Within r²SCAN+rVV10, the scandium telluride ScTe$_{2}$ (P$\bar{3}$m1) is found to have an average volume per atom of 30.2 Å3/atom. Within r²SCAN with HSE06 band edges, a N-for-O substitution in magnesium scandium gallium oxide MgScGaO$_{4}$ (Imma) (8i site at (0.24, 0.25, 0.0), under the growth conditions most favorable for the defect) is found to have a ΔH$_{f}$ (E$_{F}$ = E$_{VBM}$ + E$_{g}$/2) of 2.81 eV. Within r²SCAN+rVV10 with HSE06 band edges, a Cs monovacancy in Cl$_{6}$Cs$_{2}$Ge (Fm$\bar{3}$m) is found to have a number of unpaired electrons (q = +2) of 1, a number of unpaired electrons (q = +1) of 0.00, a number of unpaired electrons (q = 0) of 1 and a number of unpaired electrons (q = -1) of 0.00. the La-Rh-Pd-Al compound LaRhPdAl$_{2}$ (P4/nmm) was studied in DFT-r2SCAN (remark: metallic, and in good metals electrons carry most of the heat), where its bulk/shear modulus ratio equals 3.06, its v$_{l}$ equals 4.79 km s⁻¹, its transverse speed of sound equals 2.29 km s⁻¹, its v$_{m}$ equals 2.57 km s⁻¹, its Debye temperature equals 286 K and its theoretical minimum κ$_{L}$ equals 0.73 W/(m K). Electrons trapped by the film itself in a-Sc$_{40}$O$_{60}$ was studied in DFT-HSE06 (remark: this method failed its lab check; a learned potential made the glass), where its σ of ε(0/-1) − E$_{VBM}$ over sites equals 0.14 eV, its σ of ε(-1/-2) − E$_{VBM}$ over sites equals 0.20 eV and its σ of ε(0/-2) − E$_{VBM}$ over sites equals 0.16 eV. PtIrBr7 (P-1) was studied in r²SCAN+rVV10, where its D$_{calc}$ equals 6.45 g/cm3, its energy relative to the most stable decomposition products equals 2 meV/atom and its atomisation energy per atom equals 3.02 eV/atom. A neutral K monovacancy in potassium gold antimonide K$_{3}$Au$_{3}$Sb$_{2}$ (R$\bar{3}$m) was studied in DFT-r2SCAN, where its ΔM$_{tot}$ per vacancy equals 0.00 Bohr magnetons. Within DFT-r2SCAN, IrSSb (Pca2$_{1}$) is found to have an electron Fröhlich parameter α$_{e}$ of 0.292, an E$_{b}$ (electron polaron) of 7.6 meV, an electron effective mass including polaronic renormalisation of 0.70 m_0, a hole Fröhlich coupling constant of 0.306, a polaron binding energy E$_{p}$ (holes) of 8.0 meV and a polaron-renormalised hole mass of 0.70 m_0.